Ni$_5$Pt in P2/m was studied in MACE-MPA-0 (machine-learned potential), where its conventional cell volume (6 atoms) equals 70.74 Å³ and its volume per atom equals 11.79 Å³.
InGaO3 in R3c was studied in DFT (PBE), where its conventional cell volume (hexagonal axes, 30 atoms) equals 345.5 Å³.
Within BEEF-vdW, ordered Cd$_{0.25}$Hg$_{0.75}$Te in Amm2 is found to have a conventional cell volume of 609.1 Å³, a number of atoms in the cell of 16 and a volume per atom of 38.07 Å³.
Pd$_3$Si$_2$ in P2$_1$/m was studied in DFT (r2SCAN), where its conventional cell volume (10 atoms) equals 145.4 Å³.
Within DFT (PBE), PbGe$_3$ in P-6m2 is found to have a conventional cell volume of 228.9 Å³, a number of formula units Z of 2 and a volume per atom of 28.61 Å³.
Au$_2$Cu$_5$Pd in I4/mmm was studied in DFT (r2SCAN), where its conventional cell volume (Z = 2) equals 215.4 Å³.
Ga$_8$NiZr$_2$ in P4/mmm was studied in DFT (r2SCAN), where its conventional cell volume equals 180.7 Å³ and its number of atoms in the cell equals 11.
Within r2SCAN+rVV10, Ni3GaAs3 in Pm is found to have a conventional cell volume (Z = 10) of 1059 Å³ and a volume per atom of 15.13 Å³.
MnHg$_2$CdS$_4$ in Cm was studied in DFT (LDA) (remark: not the ground state), where its conventional cell volume (16 atoms) equals 373.3 Å³.
Pt2Si in I4/mmm was studied in PET-OMAD-S (machine-learned potential) (remark: doubtful), where its conventional cell volume equals 91.40 Å³ and its number of atoms in the cell equals 6.
CdHgTe2 in P-4m2 was studied in Stillinger-Weber (force field), where its conventional cell volume equals 135.4 Å³ and its number of formula units Z equals 1.
Within DFT (r2SCAN), Ni$_2$Zr in Fd-3m is found to have a conventional cell volume (24 atoms) of 330.7 Å³ and a volume per atom of 13.78 Å³.
In$_4$C$_3$ in R-3m was studied in SOGGA, where its conventional cell volume (hexagonal axes) equals 347.1 Å³ and its number of formula units Z equals 3.
TiHfPb$_2$O$_6$ in P4/mmm was studied in SevenNet-0+D3(BJ) (machine-learned potential), where its conventional cell volume equals 132.6 Å³, its number of formula units Z equals 1 and its volume per atom equals 13.26 Å³.
Within DFT (PBE), Al1 Bi2 Fe1 O6 in P4/mmm, No. 123 is found to have a conventional cell volume (10 atoms) of 111.7 Å³.
Be$_2$SbN$_3$ in Cmc2$_1$ was studied in DFT (r2SCAN), where its conventional cell volume (Z = 4) equals 233.0 Å³ and its volume per atom equals 9.709 Å³.